{"formula": "Ba2Au3In4Sb", "sg": "P-4m2", "xc": "r2SCAN meta-GGA", "energy above hull [meV/atom]": 77, "cohesive energy [eV/atom]": 3.28, "states at Fermi level [per eV per atom]": 0.39, "unenhanced Sommerfeld coefficient [mJ/(mol K²)]": 9.2, "density [g/cm³]": 8.75, "formation energy with spin-orbit coupling [eV/atom]": -0.635}
{"formula": "non-crystalline Ti₃₀Mg₂₈Zr₂₃N₁₉", "xc": "r2SCAN meta-GGA", "remark": "a learned potential made the glass; some cells are partly ordered", "vibrational entropy at 300 K [k_B per atom]": 3.21, "zero-point energy [meV/atom]": 46.1}
{"formula": "Cu2Ga2S5", "sg": "P-3m1", "xc": "PBEsol+DMFT", "electronic heat capacity coefficient γ [mJ/(mol K²)]": 11.286}
{"formula": "Cd₃I₂", "sg": "C2/m", "xc": "r2SCAN+D4, harmonic", "ratio of the lowest phonon gap's upper edge to its lower (1 if there is no gap) by r2SCAN": 1.23, "zero-point energy by r2SCAN [meV per atom]": 13.1, "vibrational entropy at 298 K by r2SCAN [J/(mol K)]": 285.0}
{"formula": "Ba₂RuZnO₆", "sg": "Fm3̄m", "xc": "PBEsol+DMFT", "remark": "not the ground state", "electronic heat capacity coefficient γ [mJ/(mol K²)]": 49.23}
{"formula": "Zr₃Ni₂PdAl₃", "sg": "P6̄2m", "xc": "r2SCAN meta-GGA", "energy above hull [meV/atom]": 15, "cohesive energy [eV/atom]": 5.29, "states at Fermi level [per eV per atom]": 0.41, "unenhanced Sommerfeld coefficient [mJ/(mol K²)]": 8.82, "density [g/cm³]": 6.46}
{"formula": "Nb₃WFe₂", "sg": "P4/mmm", "xc": "PBEsol+DMFT", "electronic heat capacity coefficient γ [mJ/(mol K²)]": 23.550}
{"formula": "C₄H₁₀N₂O₁₀Zn", "sg": "C2/c", "xc": "r2SCAN+rVV10", "isochoric heat capacity (50 K) [J/(mol K)]": 68, "isochoric heat capacity (100 K) [J/(mol K)]": 138, "isochoric heat capacity (200 K) [J/(mol K)]": 219, "isochoric heat capacity (298 K) [J/(mol K)]": 286, "isochoric heat capacity (600 K) [J/(mol K)]": 443, "isochoric heat capacity (1000 K) [J/(mol K)]": 543}
{"formula": "InSbO₄", "sg": "Cmmm", "xc": "r2SCAN meta-GGA", "vibrational entropy (50 K) [J/(mol K)]": 6.0, "vibrational entropy (100 K) [J/(mol K)]": 25.8, "vibrational entropy (200 K) [J/(mol K)]": 71.4, "vibrational entropy (298 K) [J/(mol K)]": 111.0, "vibrational entropy (600 K) [J/(mol K)]": 199.2, "vibrational entropy (1000 K) [J/(mol K)]": 271.8}
{"formula": "Ti₃Pt", "sg": "Pm3̄m", "xc": "PBEsol+DMFT", "electronic heat capacity coefficient γ [mJ/(mol K²)]": 16.968}
{"formula": "SbF₅", "sg": "C2/c", "xc": "r2SCAN+rVV10", "vibrational entropy (50 K) [J/(mol K)]": 18.0, "vibrational entropy (100 K) [J/(mol K)]": 49.8, "vibrational entropy (200 K) [J/(mol K)]": 106.8, "vibrational entropy (298 K) [J/(mol K)]": 150.6, "vibrational entropy (600 K) [J/(mol K)]": 242.4, "vibrational entropy (1000 K) [J/(mol K)]": 316.2}
{"formula": "YRhH₆", "sg": "R3̄m", "xc": "DFT (PBEsol)", "entropy at 298.15 K [J/(mol K)]": 105.84}
{"formula": "1T-Nb2CS2", "sg": "P-3m1", "case": "at 1 GPa", "xc": "PBEsol+DMFT", "electronic heat capacity coefficient γ [mJ/(mol K²)]": 3.235}
{"formula": "Ru₃AlSi₂", "sg": "P4/mmm", "xc": "r2SCAN meta-GGA", "energy above hull [meV/atom]": 2, "cohesive energy [eV/atom]": 6.04, "states at Fermi level [per eV per atom]": 0.23, "unenhanced Sommerfeld coefficient [mJ/(mol K²)]": 3.18, "density [g/cm³]": 8.49}
{"formula": "Ba₂MgSn₇", "sg": "P4̄m2", "xc": "r2SCAN meta-GGA", "energy above hull [meV/atom]": 104, "cohesive energy [eV/atom]": 3.22, "states at Fermi level [per eV per atom]": 0.38, "unenhanced Sommerfeld coefficient [mJ/(mol K²)]": 9.0, "density [g/cm³]": 5.74, "formation energy with spin-orbit coupling [eV/atom]": -0.355}
{"formula": "Mg₃HfRh₄", "sg": "R3̄m", "xc": "r2SCAN meta-GGA", "energy above hull [meV/atom]": 0.0, "cohesive energy [eV/atom]": 4.89, "states at Fermi level [per eV per atom]": 0.39, "unenhanced Sommerfeld coefficient [mJ/(mol K²)]": 7.36, "density [g/cm³]": 8.98, "formation energy with spin-orbit coupling [eV/atom]": -0.734}
{"formula": "amorphous In38Ga35Sn27 oxide", "xc": "r2SCAN+rVV10", "remark": "a learned potential made the glass", "vibrational entropy at 300 K [k_B per atom]": 2.47, "zero-point energy [meV/atom]": 66.5}
{"formula": "AgCd₂AlO₄", "sg": "I4̄2m", "xc": "r2SCAN meta-GGA", "vibrational entropy (50 K) [J/(mol K)]": 38.4, "vibrational entropy (100 K) [J/(mol K)]": 85.6, "vibrational entropy (200 K) [J/(mol K)]": 160.8, "vibrational entropy (298 K) [J/(mol K)]": 219.2, "vibrational entropy (600 K) [J/(mol K)]": 341.6, "vibrational entropy (1000 K) [J/(mol K)]": 439.2}
{"formula": "Ag₆MnGeS₈", "sg": "F4̄3m", "xc": "r2SCAN meta-GGA", "vibrational entropy (50 K) [J/(mol K)]": 125, "vibrational entropy (100 K) [J/(mol K)]": 261, "vibrational entropy (200 K) [J/(mol K)]": 469, "vibrational entropy (298 K) [J/(mol K)]": 611, "vibrational entropy (600 K) [J/(mol K)]": 878, "vibrational entropy (1000 K) [J/(mol K)]": 1080}
{"formula": "Co₃PdNi", "sg": "Cmcm", "xc": "PBEsol+DMFT", "electronic heat capacity coefficient γ [mJ/(mol K²)]": 81.70}
{"formula": "Ti₄Pt₂Zn₅", "sg": "P2/m", "xc": "r2SCAN meta-GGA", "energy above hull [meV/atom]": 107, "cohesive energy [eV/atom]": 3.86, "states at Fermi level [per eV per atom]": 0.50, "unenhanced Sommerfeld coefficient [mJ/(mol K²)]": 13.0, "density [g/cm³]": 8.84, "formation energy with spin-orbit coupling [eV/atom]": -0.454}
{"formula": "Rb₂In₂As₂O", "sg": "C2/m", "xc": "r2SCAN+rVV10", "vibrational entropy (50 K) [J/(mol K)]": 45.5, "vibrational entropy (100 K) [J/(mol K)]": 117.6, "vibrational entropy (200 K) [J/(mol K)]": 217.7, "vibrational entropy (298 K) [J/(mol K)]": 282.1, "vibrational entropy (600 K) [J/(mol K)]": 400.4, "vibrational entropy (1000 K) [J/(mol K)]": 488.6}
{"formula": "TiFe₄Zn", "sg": "F4̄3m", "xc": "r2SCAN meta-GGA", "energy above hull [meV/atom]": 85, "cohesive energy [eV/atom]": 4.18, "states at Fermi level [per eV per atom]": 1.23, "unenhanced Sommerfeld coefficient [mJ/(mol K²)]": 17.40, "density [g/cm³]": 7.22}
{"formula": "rock-salt TiN", "xc": "PBEsol with the coupling to phonons", "Sommerfeld coefficient γ [mJ/(mol K²)]": 3.14, "experiment": "Sommerfeld coefficient 3.3 mJ/(mol K²) (B1, low-temperature specific heat)"}
{"formula": "Mg₄RhPd₂Ag", "sg": "R3̄m", "xc": "r2SCAN meta-GGA", "energy above hull [meV/atom]": 29, "cohesive energy [eV/atom]": 3.45, "states at Fermi level [per eV per atom]": 0.43, "unenhanced Sommerfeld coefficient [mJ/(mol K²)]": 8.00, "density [g/cm³]": 6.79}
{"formula": "Hf₂MoPd", "sg": "P4/mmm", "xc": "PBEsol+DMFT", "electronic heat capacity coefficient γ [mJ/(mol K²)]": 6.772}
{"formula": "RuWO5", "sg": "C2/c", "xc": "PBEsol+DMFT", "electronic heat capacity coefficient γ [mJ/(mol K²)]": 1.337}
{"formula": "SrC₈", "sg": "P6/mmm", "xc": "r2SCAN meta-GGA", "energy above hull [meV/atom]": 7, "cohesive energy [eV/atom]": 7.02, "states at Fermi level [per eV per atom]": 0.22, "unenhanced Sommerfeld coefficient [mJ/(mol K²)]": 4.59, "density [g/cm³]": 2.93}
{"formula": "V₂Se", "sg": "P4/nmm", "xc": "PBEsol+DMFT", "electronic heat capacity coefficient γ [mJ/(mol K²)]": 7.137}
{"formula": "NbFe", "sg": "Pm3̄m", "xc": "r2SCAN meta-GGA", "energy above hull [meV/atom]": 91, "cohesive energy [eV/atom]": 5.49, "states at Fermi level [per eV per atom]": 0.84, "unenhanced Sommerfeld coefficient [mJ/(mol K²)]": 3.98, "density [g/cm³]": 8.46}
{"formula": "Cs₂UTa₃O₁₂", "sg": "R3̄m", "xc": "r2SCAN meta-GGA", "energy above hull [meV/atom]": 44, "cohesive energy [eV/atom]": 6.52, "states at Fermi level [per eV per atom]": 0.37, "unenhanced Sommerfeld coefficient [mJ/(mol K²)]": 15.8, "density [g/cm³]": 6.78, "formation energy with spin-orbit coupling [eV/atom]": -2.941}
{"formula": "CoNi₂Se₄", "sg": "C2/m", "case": "+0.5% biaxial strain in the (010) plane", "xc": "PBEsol+DMFT", "electronic heat capacity coefficient γ [mJ/(mol K²)]": 13.538}